CdAlBO4 [I-4, no. 82] | DFT (r2SCAN) | energy above the ground-state hull: 15 meV/atom | cohesion energy: 5.66 eV per atom | theoretical density: 4.49 g/cm³
TaNb2Mo5 [I4/mmm, no. 139] | DFT (r2SCAN) | Mo–Mo nearest-neighbor distance: 2.76 angstrom | shortest Ta–Mo distance: 2.76 angstrom | shortest Nb–Mo distance: 2.77 angstrom
(010)-oriented BaLaAgS3 surface [P2_1/m, no. 11], 6.4 Å film | hybrid DFT (HSE06) | surface IP: 4.78 eV
ZrPd2In [Fm-3m] | PET-OMAD-S (machine-learned potential) (remark: without LO-TO splitting) | highest phonon wavenumber at q = 0 (without LO–TO splitting): 164 cm⁻¹
Pt3Cu4 [R3m], -2% biaxial strain in the (0001) plane | DFT (r2SCAN) | computed bandgap energy: 0.00 eV
orthorhombic potassium chlorate(VII), CB electrons | r²SCAN + spin-orbit coupling | Seebeck coefficient S at T = 900 K and doping concentration 1e+18 cm⁻³: -572 μV/K | Seebeck coefficient S at T = 900 K and doping concentration 1e+19 cm⁻³: -375 μV/K | Seebeck coefficient S at T = 900 K and doping concentration 1e+20 cm⁻³: -188 μV/K
CuMoO4 [P4/nbm] | DFT (r2SCAN) | enthalpy of formation: -1.45 eV per atom; vs measured: CuMoO4 (P-1): formation enthalpy = -225 kcal/mol (298 K)
Ruddlesden-Popper Ba2ZrO4 [I4/mmm, no. 139], CB electrons | r²SCAN + spin-orbit coupling | Seebeck coefficient S at T = 600 K and doping concentration 1e+18 cm⁻³: -585 μV/K | Seebeck coefficient S at T = 600 K and doping concentration 1e+19 cm⁻³: -387 μV/K | Seebeck coefficient S at T = 600 K and doping concentration 1e+20 cm⁻³: -190 μV/K | Seebeck coefficient S at T = 600 K and doping concentration 1e+21 cm⁻³: -51 μV/K
SrMgPd2Si2 [P-3m1] | SevenNet-0 (machine-learned potential) | enthalpy of formation: -0.65 eV per atom
ZnSiAsP [I212121], interstitial H, in the growth that favours it most | r²SCAN with HSE06 band edges | ΔHf (EF = E_VBM + Eg/2): 1.71 eV
La4Sn2Sb [I-42d] | DFT (r2SCAN) | Drude plasma energy ħΩ_p: 1.44 eV | square root of the mean-square Fermi velocity: 1.80 ×10⁵ m/s | resistivity–mean free path product (ρλ): 47.0 ×10⁻¹⁶ Ω m² | lowest free-carrier plasma energy: 1.42 eV | maximum Drude plasma frequency: 1.45 eV | ρ0λ along the best axis: 46.9 ×10⁻¹⁶ Ω m²
La3Mg2Au3Sn [Amm2] | DFT (r2SCAN) | Vzz(Mg): -0.41 ×10²¹ V/m² | asymmetry parameter η of the Mg EFG tensor: 0.58 | absolute value of eQV_zz/h at the magnesium nucleus: 1.98 MHz | maximum magnesium nuclear quadrupole resonance (NQR) frequency: 0.563 MHz | Vzz(Sn): 12.7 ×10²¹ V/m² | asymmetry parameter η of the Sn EFG tensor: 0.21
La8P3Se5 [R-3m] | r²SCAN+rVV10 | La 5d PDOS at EF (states/eV/La atom): 0.53 | La 4f PDOS at EF (states/eV/La atom): 0.094 | P 3p PDOS at EF (states/eV/P atom): 0.048 | Se 4p PDOS at EF (states/eV/Se atom): 0.052
Sn5Te7 [P-3m1, no. 164] | r²SCAN+rVV10 | reflectivity for light of wavelength 450 nm: 54 % | reflectivity for light of wavelength 550 nm: 50 % | reflectivity for light of wavelength 633 nm: 44 % | reflectivity for light of wavelength 650 nm: 45 %
LiY2CrO6 [P2_1/c, no. 14] | r²SCAN + spin-orbit coupling | Cr orbital magnetic moment (spin quantization axis along [0.47 0 1]): -0.024 Bohr magnetons | Cr orbital magnetic moment (spin quantization axis along [1 0 0.20]): -0.020 Bohr magnetons
CdC2O4·3H2O [P-1, no. 2] | r²SCAN+rVV10 | dE_g/dP: -36.2 meV/GPa | computed hydrostatic deformation potential of the gap (dE_g/dlnV): 1.05 eV | modulus of hydrostatic compression: 28.9 GPa
Ta3Ru2 [P4/mmm, no. 123] | DFT (r2SCAN) | enthalpy of formation: -0.32 eV per atom
Na4CeIn3S8 [R-3m] | DFT (r2SCAN) | enthalpy of formation: -1.32 eV per atom
MnZr2N3 [Immm] | DFT (r2SCAN) | ε″ (interband, 3 eV): 11 | ε″ (interband, 5 eV): 9.9
calcite-type vanadium borate, start: r²SCAN | spin-polarised G₀W₀@r²SCAN (with r²SCAN+U's spin-orbit coupling added) | conduction band edge spin splitting (r2SCAN+G0W0 with SOC): 1.32 eV | spin-orbit-corrected offset of the lowest empty d level above EC in single-shot GW starting from r2SCAN: 0.00 eV
NiCoMoS4 [P3m1, no. 156] | r²SCAN+rVV10 (remark: the magnetic order is undecided) | magnetic moment per atom: 0.02 μB/atom
Ag3Zn5 [Cmmm, no. 65] | DFT (r2SCAN) | n(Ag 4d) per atom summed over filled states: 9.9 | barycentre of the filled part of the Ag 4d band referenced to the Fermi energy: -5.54 eV | n(Zn 3d) per atom summed over filled states: 10 | barycentre of the filled part of the Zn 3d band referenced to the Fermi energy: -7.96 eV
NaSr3CdAsS3 [R3m], neutral S vacancy, S-rich | DFT (r2SCAN) | defect formation energy: 4.37 eV
Rb3Y3PuS8 [R-3m, no. 166] | r²SCAN+rVV10 | Pu spin moment magnitude (with SOC): 3.80 Bohr magnetons | net spin magnetic moment including spin–orbit interaction: 3.85 μB per formula unit